Simulation summary

Within r²SCAN+U, LaMnSnO5 (P31m, #157) is found to have a magnetic moment of 0.00 μB per formula unit.
BiNiO3 (P-1) was studied in r²SCAN+U, where its total spin moment per formula unit equals 0.00 μB.
Within r²SCAN, HfFe5 (F-43m, #216) is found to have a magnetic moment of 11.72 μB/formula unit.
V12Al3C8 (P63/mcm, #193) was studied in r²SCAN, where its total magnetic moment equals 0.00 μB/formula unit.
Within r²SCAN, LuFeC2 (Amm2) (remark: the magnetic order is undecided) is found to have a net moment m per formula unit of 1.70 μ_B.
Within r²SCAN, Th2TcAl3 (R-3m) is found to have a magnetic moment per formula unit of 0.00 μB.
Within r²SCAN, SrCdHf2O6 (P42/nmc, #137) is found to have a total magnetic moment per formula unit of 0.00 μB.
MgV2B6 (P6/mmm) was studied in r²SCAN, where its magnetic moment per formula unit equals 0.00 μB.
Within GGA-PBEsol, MnRhAu (P4/nmm) (remark: another spin order may be lower) is found to have a net magnetic moment of 3.70 μB/formula unit.
AgCuGa2Se4 (I-4, #82) was studied in r²SCAN, where its magnetic moment per formula unit equals 0.00 μB.
Within GGA-PBEsol, MnPtNi4 (Cmmm, #65) is found to have a total magnetization of 6.04 μB per formula unit.
Within GGA-PBEsol, ZrMoN (P4/nmm) is found to have a total magnetization of 0.00 μB per formula unit.